Computed values

Formula & Space group & Theory & Remark & Volume dependence of the magnetic moment, ∂ln m/∂ln V & Bulk modulus of elasticity [GPa] \\
\hline
GaScZn & Imm2, #44 & DFT-r2SCAN & - & -3.15 & 85.8 \\
Y5Co2Sb & Fmmm & DFT-r2SCAN & - & 1.40 & 60.2 \\
Co₃Ga₂MnV₂ & Pn3̄m, #224 & DFT-r2SCAN & - & 2.57 & 175 \\
AlLaY₄ & P4/mmm, #123 & DFT-r2SCAN & - & 0.47 & 41.6 \\
Ni₉S₈ & Fm3̄m, #225 & DFT-r2SCAN & - & 0.15 & 103 \\
AlMn₃V₂ & P4/mmm, #123 & DFT-r2SCAN & - & 1.25 & 83.6 \\
MnSi₃V₁₂ & Pmmm, #47 & DFT-r2SCAN & - & 7.01 & 185 \\
Fe₃NbV₂ & P4/mmm, #123 & DFT-r2SCAN & - & 2.57 & 131 \\
Nb2MnGa3 & R-3m & DFT-r2SCAN & - & 0.96 & 154 \\
Ru₅V₆W & Cmmm, #65 & DFT-r2SCAN & - & 4.11 & 257 \\
Ca₆InPt₂ & Immm, #71 & DFT-r2SCAN & - & -0.69 & 37.8 \\
LaMgSi & P4/nmm & DFT-r2SCAN & - & 0.65 & 62.0 \\
CoGaRhSc & F4̄3m, #216 & DFT-r2SCAN & - & 4.81 & 142 \\
B₄CoY & Pbam, #55 & DFT-r2SCAN & - & 4.03 & 197 \\
Ga₃Ir₄La₂Mn & P4̄m2, #115 & DFT-r2SCAN & - & 0.49 & 139 \\
BiScIrO6 & P-31c & DFT-r2SCAN & - & 1.06 & 119 \\
TbZn & Pm-3m & DFT-r2SCAN & 4f moments left out & -2.71 & 63.6 \\
Eu₅Nb₄O₁₅ & P3̄m1, #164 & DFT-r2SCAN & - & 0.05 & 136 \\
CuIn₃La₂ & Pmm2, #25 & DFT-r2SCAN & - & -5.18 & 55.8 \\
BiTi₆V & Amm2, #38 & DFT-r2SCAN & - & 1.83 & 102 \\
MoPt & P4/mmm, #123 & DFT-r2SCAN & - & 5.06 & 283 \\
Ag₂O₆RuSr₂ & C2/m, #12 & DFT-r2SCAN & - & -0.50 & 51.5 \\
Ba₆Ga₃O & P2₁, #4 & DFT-r2SCAN & - & 0.52 & 16.0 \\